First-principles data

formula; symmetry; system; functional; remark; result
cubic barium iron tantalate; Fm-3m, cubic; -; r²SCAN+U; -; "bulk over shear modulus 1.77; longitudinal sound speed 6.24 km/s; transverse sound speed 3.54 km/s; mean sound speed 3.94 km/s; Debye temperature 494 K; minimum lattice thermal conductivity 1.3 W/(m K)"
Ta2Pd3Se8; Pbam; Ta vacancy, in the growth that favours it most; r²SCAN with HSE06 band edges; -; "formation energy with Fermi level at valence band top (charge +3) 2.55 eV; formation energy with Fermi level at valence band top (charge +1) 2.06 eV; formation energy with Fermi level at valence band top (charge 0) 2.62 eV; formation energy with Fermi level at valence band top (charge -1) 3.41 eV; formation energy with Fermi level at valence band top (charge -2) 5.05 eV"
cubic ZrAg3TlTe4; P-43m, cubic; -; r²SCAN+rVV10; -; "nearest neighbours (Zr–Te) 2.73 Å; nearest neighbours (Ag–Te) 2.87 Å; nearest neighbours (Tl–Te) 3.13 Å"
tetragonal rubidium tetrafluoroaurate(III); I4/mcm, tetragonal; -; DFT-r2SCAN; -; formation energy -1.96 eV per atom
F-43m ScNiSb(110) on I-42d CuGaS2(110); -; -; r²SCAN+rVV10 with HSE06 band edges; -; "valence offset (film less substrate) 0.914 eV; conduction offset (film less substrate) -0.909 eV"
orthorhombic YSeCl; Pmmn, orthorhombic; -; DD-r²SCANH; -; calculated smallest direct gap 3.948 eV
cubic ZrMnBa2O6; Fm-3m, cubic; -; r²SCAN+U; -; distance to the next valence band of its spin 0.00 eV
CoNi4; I4/m; -; DFT-r2SCAN; -; bulk modulus 219 GPa
monoclinic Dy2NdK3Se6; C2/m, monoclinic; -; r²SCAN+rVV10; -; electron effective mass 0.53 electron masses
tetragonal bismuth oxyselenide; I4/mmm, tetragonal; -; r²SCAN+rVV10; -; magnetic moment 0.00 μB per atom
ZrGe2; Cmcm; -; DFT-r2SCAN; -; phonon energy below which half of the resistivity at 77 K lies 18 meV
orthorhombic Fe2Ge3; Pcca, orthorhombic; -; DFT-r2SCAN; With all its spins parallel, the crystal lies 125 meV per spin above this order in r2SCAN, which is far less than in the model. So its spins don't follow the model, and none of these values can be relied on; "Neel temperature 854 K; mean field temperature 1220 K; Curie Weiss temperature -1800 K; magnon bandwidth 638 meV; fastest magnon speed 160 km/s"